orthorhombic SnNa2Br5 (Cmcm) / r²SCAN+rVV10 / cell volume V 1059 Å³ / number of atoms in the cell 32
rhombohedral CuLaO3 (R-3c) / HSEsol / cell volume V (hexagonal axes) 333.0 Å³ / number of atoms in the cell 30
orthorhombic Ga2In2Sc4SrBa (Amm2) / r2SCAN / cell volume V 563.7 Å³ / number of atoms in the cell 20 / volume per atom 28.19 Å³
MnFe2Ni (P4mm) / SevenNet-l3i5 (machine-learned potential) / cell volume V 45.01 Å³ / number of formula units Z 1
K2MnF5·H2O (P21/m) / r²SCAN+U / cell volume V (Z = 2) 293.5 Å³
Ge4SSe3 (R-3m) / r2SCAN / cell volume V (hexagonal axes) 516.8 Å³ / number of formula units Z 3 / volume per atom 21.53 Å³
eta carbide (Fe2C) / r2SCAN / cell volume V 56.76 Å³ / number of atoms in the cell 6 / volume per atom 9.460 Å³
rhombohedral PdCaH6 (R-3m) / revTPSS / cell volume V (hexagonal axes, 24 atoms) 216.2 Å³
orthorhombic W2TaTi (Pmmm) / MS-PBEl / cell volume V (Z = 1) 64.93 Å³
triclinic SrZnMnP2O8 (P-1) / r²SCAN+U / cell volume V (26 atoms) 317.5 Å³ / volume per atom 12.21 Å³
hexagonal AlNb2TiC2 (P6_3/mmc) / PBEsol / cell volume V 153.8 Å³ / number of formula units Z 2 / volume per atom 12.82 Å³
orthorhombic SnCuZr (Pnma) / r2SCAN / cell volume V 223.9 Å³ / number of formula units Z 4
tetragonal BiAu6Sc (P4/mmm) / BEEF-vdW / cell volume V (8 atoms) 165.2 Å³
tetragonal SnNi3Y2Ge4 (P-4m2) / MACE-MPA-0 (machine-learned potential) / cell volume V (Z = 1) 176.5 Å³
rhombohedral InLiGe2O6 (R3) / r²SCAN+rVV10 / cell volume V (hexagonal axes) 290.4 Å³ / number of atoms in the cell 30 / volume per atom 9.679 Å³
orthorhombic Ni3B (Pnma) / revPBE+D3 / cell volume V (Z = 4) 144.6 Å³ / volume per atom 9.040 Å³
W4ZrTiMo2S16 (Amm2) / GFN1-xTB (tight binding) (remark: doubtful: it relaxed to a cell whose proportions differ from the given one's by over 8%) / cell volume V (48 atoms) 835.9 Å³
Ni / PBEsol / cell volume V 41.53 Å³ / number of atoms in the cell 4 / volume per atom 10.38 Å³
Ba2OHI (C2/m) / MACE-MPA-0 (machine-learned potential) / cell volume V 596.8 Å³ / number of atoms in the cell 20
monoclinic Bi2Te2O7 (C2/m) / HSE06 / cell volume V 383.5 Å³ / number of atoms in the cell 22
orthorhombic Al2Ti (Pmmn) / HISS / cell volume V (Z = 2) 97.92 Å³ / volume per atom 16.32 Å³
trigonal Mg3H4O5 (P-3m1) / MACE-MPA-0+D3(BJ) (machine-learned potential) / cell volume V (12 atoms) 99.55 Å³
monoclinic NbTaTi2N4 (P2/m) / vdW-DF-cx / cell volume V 80.41 Å³ / number of formula units Z 1 / volume per atom 10.05 Å³
Ce2SmY3N6 (C2/m) / r2SCAN / cell volume V (Z = 2) 370.8 Å³ / volume per atom 15.45 Å³